Computed values

Sr6As2PAt3 in C2/m, #12 by PET-MAD-S 1.6 (machine-learned potential) -> unit cell volume 903.4 Å³, number of atoms in the cell 24
HgBr4 in I4/m, #87 by r2SCAN+D4 -> unit cell volume (Z = 2) 308.3 Å³, volume per atom 30.83 Å³